Q: What does PBEsol, with HSE06's band energies give for Ba1 O2 Zn1 in P3121, no. 152 (carriers: electrons)?
A: The share of electron resistivity from LA and TA phonon scattering (nearest 5%) is 5 % and the HSE06 electron DOS effective mass is 0.39 m₀.

Task: estimate the r²SCAN+rVV10 result for Be2 Cu1 Pt1 in P4/mmm, no. 123.
Answer: highest Drude plasma frequency along any direction 6.95 eV and plasma frequency anisotropy (ω_p,max − ω_p,min) 0.68 eV